[r²SCAN+rVV10] Hf4Nb4TlSi8Sb4Te4 in Cmmm: magnetic moment = 0.00 μB per formula unit
[WC] cesium manganese chloride in R-3m (remark: not the ground state): magnetic moment per formula unit = 5.0 μB
[DFT (r2SCAN)] SrNiAl2 in Cmcm: magnetic moment per formula unit = 0.00 μB
[r²SCAN+U] Ni2Mo3O12 in Pbcn: total spin moment per formula unit = 0.00 μB